DFT results

Calculations on MgSnF6 (magnesium hexafluorostannate) in P312 with HSE06 hybrid DFT yield a calculated band gap of 7.51 eV.